At the r2SCAN+U+rVV10 level, Cs2MoCl6 (cesium hexachloromolybdate(IV)) [#225] shows a bulk/shear modulus ratio of 2.73, a longitudinal sound velocity v_L of 2.58 km s⁻¹, a transverse elastic wave velocity v_t of 1.28 km s⁻¹, a mean sound velocity v_m of 1.44 km s⁻¹, a Debye temperature (Θ_D) of 139 K and an amorphous limit of the lattice thermal conductivity of 0.30 W/(m K).

At the r²SCAN level, Mg2CdO3 [#139] shows an atomic volume of 10.9 Å^3/atom.

According to r²SCAN, CsNa2NpO5 [Immm] (remark: elastically unstable) has an elastic constant C11 of 129 GPa, an elastic constant C12 of 32.2 GPa, an elastic constant C13 of 36.4 GPa, an elastic constant C22 of 109 GPa, an elastic constant C23 of 30.5 GPa and an elastic constant C33 of 72.2 GPa.

According to r²SCAN, Eu2Ir2O7 [Fd-3m] has a Eu 5d contribution to N(E_F) in states per eV per Eu atom of 0.091, a Eu 4f contribution to N(E_F) in states per eV per Eu atom of 3.42, an Ir 5d contribution to N(E_F) in states per eV per Ir atom of 1.23 and an O 2p contribution to N(E_F) in states per eV per O atom of 0.29.